[r2SCAN+rVV10] LiNbO2 (space group P63/mmc): conventional cell volume = 75.44 Å³, number of formula units Z = 2
[PET-MAD-S 1.6 (machine-learned potential)] FrKNaAuTe2 (space group P3m1): cell volume (Z = 1) = 216.7 Å³, volume per atom = 36.11 Å³
[DFT (LDA)] RuSi2 (space group Fm-3m): unit cell volume = 176.5 Å³, number of formula units Z = 4, volume per atom = 14.71 Å³
[DFT-PBEsol] trigonal GaAlCu2O4 (space group P-3m1): unit cell volume (8 atoms) = 83.03 Å³, volume per atom = 10.38 Å³
[r2SCAN+rVV10] tetragonal AlCuRu2 (space group P4mm): unit cell volume (4 atoms) = 51.66 Å³
[PET-OMat-S (machine-learned potential)] Hf3Pt4Ge4 (space group Immm): conventional cell volume (22 atoms) = 380.7 Å³
[r2SCAN+rVV10] orthorhombic AlAgRb2Sb2 (space group Ibam): unit-cell volume = 822.2 Å³, number of atoms in the cell = 24
[r2SCAN+rVV10] GaAsO4 (space group P-421m): unit-cell volume (12 atoms) = 112.9 Å³, volume per atom = 9.410 Å³